DFT (PBE) gives cubic Li (Fm-3m, cubic) a DOS within ~0.2 eV of E_F of 0.499 states/eV per atom, a mean Fermi speed of 7.940 10⁵ m/s, a G_H of 5.63 GPa, a VRH Young's modulus of 14.87 GPa, a single-crystal elastic constant C11 of 16.30 GPa and a single-crystal elastic constant C12 of 12.61 GPa. Experimentally, Li (Im-3m) has a Young's modulus of 11.47 GPa. Experimentally, Li (bcc, Im-3m) has a shear modulus of 4.3 GPa.
r2SCAN+rVV10 gives rhombohedral YAgS2 (R-3m, rhombohedral) a crystal density of 5.13 g cm⁻³, a decomposition energy (negative if stable) of 29 meV/atom and an E_coh of 4.96 eV per atom.
HSE06 hybrid DFT gives orthorhombic AgCuSe (Cmcm, orthorhombic) a calculated smallest direct band-gap energy E_g,dir of 1.44 eV.
DFT (PBE) predicts that monoclinic U2BC (C2/m, monoclinic) has a V/N of 13.7 Å³/atom.
r2SCAN's bands fitted to HSE06's (with spin-orbit coupling) predicts that CuBe2BS4 (I-42m) (temperature: 300, bands: hse06, carriers: holes, doping: 19) has an E_g of the adopted band structure in HSE06 with spin-orbit interaction of 3.35 eV.
r2SCAN meta-GGA gives orthorhombic CsPt3Tl (Cmcm, orthorhombic) a net magnetization of 0.00 Bohr magnetons per atom.
PET-OMAD-S (machine-learned potential) predicts that ScH2 (Fm-3m) (on the lattice of LuH2) has a lowest optical-branch frequency at the BZ center (negative for an imaginary mode) of 849.0 cm^-1.
r2SCAN+rVV10 predicts that AgPbSF (P4/nmm) has a heat of formation of -1.18 eV per atom.
HSE06@PBE predicts that CsKClI (R3m) has a calculated minimum direct energy gap of 4.710 eV.
r2SCAN meta-GGA gives RbBeSb (P63/mmc) a calculated smallest direct band-gap energy E_g,dir of 1.19 eV.
r2SCAN meta-GGA gives Zr5Al3B (P63/mcm) a crystal density of 5.34 g cm⁻³, a decomposition energy (negative if stable) of 59 meV/atom, an E_coh of 5.56 eV per atom and a N(E_F) of 0.70 per eV per atom.
r2SCAN+U predicts that triclinic Li3MnFe4O8 (P1, triclinic) has a V/N of 11.5 Å³/atom.